First-principles data

rocksalt TiC
functional: r2SCAN+rVV10
E$_{form}$: -1.0 eV per atom
measured: formation enthalpy -43.9 kcal/mol (B1, 298 K)

Al$_3$Ta$_2$Ti$_4$C$_3$ (C2/c)
functional: r2SCAN
G: 130 GPa
E-modulus: 308 GPa
Poisson coefficient: 0.18
ρ: 6.65 g/cc
bulk modulus B: 163 GPa
elastic anisotropy (universal index): 0.05

RbNpO$_5$C (Pmn2$_1$)
functional: r2SCAN shifted to the HSE06 gap
refractive index n$_a$ at 589 nm: 1.61
n$_b$(589 nm): 1.58
refractive index n$_c$ at 589 nm: 1.71

CrLi$_3$H$_2$O$_2$ (Cmmm)
functional: HSE06
calculated band gap: 4.2 eV

Sc$_2$Te$_3$ (R$\bar{3}$m)
functional: r2SCAN+rVV10
first-order pressure coefficient of the electronic gap: -107 meV/GPa
calculated band gap volume deformation potential: 3.08 eV
calculated change in the smallest direct energy gap per unit volumetric strain: 1.27 eV
bulk modulus B: 28.8 GPa

Ba4La2RuSbO12 (C2/m), neutral Ba vacancy, site 4i at 0.37 0 0.12, Ba-rich
functional: r2SCAN
unrelaxed E$_{form}$: 9.19 eV
ΔM$_{net}$: 0.0 Bohr magnetons

Re3Be4B4 (I4/mmm)
functional: r2SCAN
G: 107 GPa
E-modulus: 284 GPa

C$_{12}$H$_{12}$NaO$_{12}$Yb (C222$_1$)
functional: r2SCAN+rVV10
5d orbital population per Yb atom (occupied states): 1.2
mean energy of the filled ytterbium 5d states measured from the valence band edge: -4.31 eV
4f orbital population per Yb atom (occupied states): 13
mean energy of the filled ytterbium 4f states measured from the valence band edge: -1.63 eV
1s orbital population per H atom (occupied states): 0.5
mean energy of the filled hydrogen 1s states measured from the valence band edge: -5.89 eV

YbCrO3 (Pnma)
functional: r2SCAN+U
ρ: 8.47 g/cc
energy above the lowest-energy combination of other phases: -32 meV per atom

Bi$_2$BaF$_{12}$ (P$\bar{1}$), conduction-band electrons
functional: HSE06 + SOC
maximum PF/τ at 300 K: 3.8 ×10¹⁰ W/(m K² s)
maximum PF/τ at 600 K: 9.4 ×10¹⁰ W/(m K² s)
maximum PF/τ at 900 K: 14 ×10¹⁰ W/(m K² s)

Ir$_6$WNb (P$\bar{3}$m1), superlattice period 2 + 2
functional: r2SCAN
volume: 15 Å³ per atom

GaSiO3 (P-31m), temperature: 300, grain: 20
functional: Boltzmann equation in PET-MAD, on a structure that the potential relaxed and DFT didn't
directionally averaged lattice contribution to the thermal conductivity at 300 K (MLFF + BTE): 26.41 W m⁻¹ K⁻¹
κ$_{ph}$ at 300 K along the most thermally conductive direction, from the BTE using a machine learning potential (MLP): 27.20 W m⁻¹ K⁻¹
lattice thermal conductivity along the least conductive direction at 300 K (BTE, machine-learned potential): 26.01 W m⁻¹ K⁻¹
ratio of largest to smallest principal lattice thermal conductivity at 300 K from the phonon Boltzmann equation with a machine-learnt potential: 1.05
average isotopically pure lattice thermal conductivity at 300 K (BTE, machine-learning potential): 26.74 W m⁻¹ K⁻¹
phonon ⟨Γ/ω⟩ at 300 K (MLIP, BTE): 1.20 %